Calculated properties

Compound; Symmetry; Functional; Result
BiScCr2O6; R3; HSE06; "calculated least direct gap 3.70 eV; calculated band gap with spin-orbit coupling 3.54 eV"
SrIn2I8; #97; HSE06; "calculated least direct gap 3.13 eV; calculated band gap with spin-orbit coupling 2.77 eV"
C12H12CdO6; #20; HSE06; "calculated least direct gap 3.47 eV; calculated band gap with spin-orbit coupling 3.30 eV"
Ba2SrTeO6; #225; HSE06; "calculated least direct gap 5.31 eV; calculated band gap with spin-orbit coupling 5.31 eV; calculated least direct gap with spin-orbit coupling 5.31 eV"
NaLiPu2S4; Cmcm; HSE06; calculated least direct gap 2.14 eV
EuMoO4F; #14; HSE06; calculated least direct gap 3.64 eV
Ag2PbAuCl6; #2; HSE06; "calculated least direct gap 1.57 eV; calculated band gap with spin-orbit coupling 1.51 eV"
CuMg4V2O10; C2/m; HSE06; "calculated least direct gap 1.80 eV; density 3.93 g/cm³; energy above competing phases 102 meV/atom"
Be3GeSiON4; #44; HSE06; "calculated least direct gap 5.16 eV; calculated band gap with spin-orbit coupling 5.00 eV; density 3.99 g/cm³; energy above competing phases 37 meV/atom"
Na2CeCuF8; #2; r2SCAN+U; calculated least direct gap 1.64 eV
Sc3InS6; R3; HSE06; "calculated least direct gap 2.83 eV; calculated band gap with spin-orbit coupling 2.38 eV"
ordered AlSb0.75As0.25; #215; GW (G0W0 from r2SCAN); "calculated least direct gap 1.83 eV; quasiparticle weight at valence top 0.78; quasiparticle weight at conduction bottom 0.79; calculated band gap with spin-orbit coupling 1.52 eV; calculated least direct gap with spin-orbit coupling 1.64 eV"
LaHS; #194; HSE06; calculated least direct gap 3.15 eV
BaAl4Se7; Pc; optB86b-vdW; calculated least direct gap 2.46 eV
BaBrCl; P4/nmm; HSE06; calculated least direct gap 5.41 eV
K5SnSb3; #14; HSE06; "calculated least direct gap 1.15 eV; calculated band gap with spin-orbit coupling 1.04 eV; calculated least direct gap with spin-orbit coupling 1.04 eV"